According to LAK, Ga2BiSb (gallium bismuth antimonide) (P-4m2, No. 115) (remark: doubtful: it includes the strain energy of another functional's geometry) has a GaSb–GaBi mixing energy (F-43m endmembers as reference) of 6.941 meV/atom.

At the r²SCAN level, MnFe5Si4 (C2/m) shows a V/N of 10 Å^3/atom.